DFT results

r2SCAN+rVV10 run on silicon calcium oxynitride glass (Ca/(Si+Ca) = 0.36, N/(N+O) = 0.29) (remark: a learned potential made the glass) finished: dens. = 2.80 g/cc
r2SCAN meta-GGA run on BaRh5As3 (No. 63) finished: mass per unit volume = 9.09 g/cc, decomposition energy (negative if stable) = 14 meV atom⁻¹, atomization energy per atom = 4.89 eV per atom, total density of states (TDOS) at EF = 0.45 per eV per atom
r2SCAN meta-GGA run on LiFe6P4 (No. 187) finished: mass per unit volume = 5.96 g/cc, decomposition energy (negative if stable) = 33 meV atom⁻¹, atomization energy per atom = 4.31 eV per atom, total density of states (TDOS) at EF = 0.49 per eV per atom
r2SCAN+U run on GaTiO3 (C2/m) finished: mass per unit volume = 3.89 g/cc, decomposition energy (negative if stable) = 51 meV atom⁻¹
r2SCAN meta-GGA run on Ba4La2Ti3Nb2O18 (No. 166) finished: mass per unit volume = 6.22 g/cc
r2SCAN+rVV10 run on Sn0.4Zn0.28In0.27Ge0.05O1.59 glass (remark: a learned potential made the glass) finished: mass density ρm = 6.439 g/cc, Young's modulus = 119.874 GPa, mean cation coordination number = 5.465, bond length (mean) = 2.072 Å, formation energy per atom = -1.731 eV per atom
r2SCAN meta-GGA run on AuGeNbO5 (No. 166) finished: mass per unit volume = 7.09 g/cc, decomposition energy (negative if stable) = 309 meV atom⁻¹, atomization energy per atom = 5.14 eV per atom
r2SCAN+D3(BJ) run on V2TiWS8 (No. 25) finished: mass per unit volume = 4.560 g/cc, average distance from each atom to its closest neighbor = 2.369 Å, lattice constant a = 3.199 Å, b-axis length = 12.05 Å, unit cell dimension c = 5.574 Å, mean distance d_avg of the 6 nearest atoms from the W site = 2.399 Å
r2SCAN meta-GGA run on amorphous Fe60B20Ni20 (remark: a learned potential made the glass) finished: dens. = 7.57 g/cc
r2SCAN+U run on FeO2 (No. 122) finished: mass per unit volume = 3.31 g/cc, decomposition energy (negative if stable) = 449 meV atom⁻¹
r2SCAN+rVV10 run on Sn0.43Ga0.37Al0.13Zn0.07O1.68 glass (remark: a learned potential made the glass) finished: dens. = 5.69 g/cc
r2SCAN+rVV10 run on In0.74Hf0.26O1.63 glass (remark: a learned potential made the glass) finished: dens. = 7.63 g/cc
r2SCAN meta-GGA run on Pd2Au2H (No. 139) finished: mass per unit volume = 15.02 g/cc, atomization energy per atom = 3.53 eV per atom, total density of states (TDOS) at EF = 0.332 per eV per atom
r2SCAN meta-GGA run on PtAlNbO6 (No. 60) finished: mass per unit volume = 7.36 g/cc, decomposition energy (negative if stable) = 16 meV atom⁻¹, atomization energy per atom = 5.89 eV per atom
r2SCAN+rVV10 run on amorphous Al37In35Sn28 oxide (remark: a learned potential made the glass) finished: mass density ρm = 5.726 g/cc, Young's modulus = 132.453 GPa, mean cation coordination number = 5.330, bond length (mean) = 2.021 Å, formation energy per atom = -2.277 eV per atom
r2SCAN meta-GGA run on Ca5Si3 (No. 140) finished: mass per unit volume = 2.19 g/cc, decomposition energy (negative if stable) = -4 meV atom⁻¹, atomization energy per atom = 3.62 eV per atom, total density of states (TDOS) at EF = 0.25 per eV per atom; vs experiment: density = 2.22 g/cm³ (Cr5B3 type, single crystal, X-ray density)
r2SCAN+U run on MnW3(PO4)6 (No. 146) finished: mass per unit volume = 4.15 g/cc
r2SCAN+rVV10 run on Al0.62Ti0.38O1.69 glass (remark: a learned potential made the glass) finished: dens. = 3.57 g/cc
r2SCAN+U run on NpTi2O6 (No. 12) finished: mass per unit volume = 6.37 g/cc, decomposition energy (negative if stable) = -12 meV atom⁻¹
r2SCAN meta-GGA run on SiTe2 (No. 122) finished: mass per unit volume = 4.534 g/cc, average distance from each atom to its closest neighbor = 2.529 Å, lattice constant a = 6.473 Å, unit cell dimension c = 9.904 Å, mean distance d_avg of the 2 nearest atoms from the Te site = 2.529 Å; vs experiment: SiTe2 (phase not stated): density = 4.39 g/cm³
r2SCAN meta-GGA run on ZrHfSiGe (No. 47) finished: mass per unit volume = 8.322 g/cc, average distance from each atom to its closest neighbor = 2.724 Å, lattice constant a = 3.782 Å, b-axis length = 3.922 Å, unit cell dimension c = 4.984 Å, mean distance d_avg of the 12 nearest atoms from the Hf site = 3.008 Å
r2SCAN meta-GGA run on Sc5Ga3 (No. 193) finished: mass per unit volume = 4.29 g/cc
r2SCAN+rVV10 run on Na2LaSbS4 (No. 5) finished: mass per unit volume = 3.75 g/cc, decomposition energy (negative if stable) = 0 meV atom⁻¹, atomization energy per atom = 4.17 eV per atom
optB86b-vdW run on Mg5In3 (No. 69) finished: mass per unit volume = 4.26 g/cc, decomposition energy (negative if stable) = 4 meV atom⁻¹, total density of states (TDOS) at EF = 0.38 per eV per atom
r2SCAN+rVV10 run on ordered In0.5Al0.5Se (No. 15) finished: mass per unit volume = 4.47 g/cc, decomposition energy (negative if stable) = 76 meV atom⁻¹, atomization energy per atom = 3.71 eV per atom
rev-vdW-DF2 run on Bi3SbTe2 (No. 15) finished: mass per unit volume = 8.41 g/cc, total density of states (TDOS) at EF = 0.61 per eV per atom
r2SCAN+rVV10 run on amorphous Ta91Ti9 oxide (remark: a learned potential made the glass) finished: dens. = 7.27 g/cc
DFT (PBEsol) run on MgCuZn2 (No. 119) finished: mass per unit volume = 6.375 g/cc, average distance from each atom to its closest neighbor = 2.666 Å, lattice constant a = 4.057 Å, unit cell dimension c = 6.920 Å, mean distance d_avg of the 12 nearest atoms from the Cu site = 2.734 Å
r2SCAN+rVV10 run on Zn3O2(CO3) (No. 5), no spin finished: mass per unit volume = 5.09 g/cc, atomization energy per atom = 4.54 eV per atom
r2SCAN meta-GGA run on glassy W0.68Fe0.16Mo0.16 (remark: a learned potential made the glass) finished: mass density ρm = 15.922 g/cc, ⟨CN⟩ = 12.887, bond length (mean) = 2.840 Å, formation energy per atom = 0.376 eV per atom
r2SCAN meta-GGA run on glassy Fe-Ta (50 at.% Ta, balance Fe) (remark: a learned potential made the glass) finished: dens. = 13.2 g/cc
r2SCAN meta-GGA run on Hf2MoSi2 (No. 127) finished: mass per unit volume = 10.20 g/cc, decomposition energy (negative if stable) = -26 meV atom⁻¹, atomization energy per atom = 6.38 eV per atom, total density of states (TDOS) at EF = 0.27 per eV per atom